Computed values

Compound; Symmetry; Method; Unit cell volume [Å³]; Number of formula units Z
ZnSnSb2; I-42d; DFT-HSE06; 507.3; 4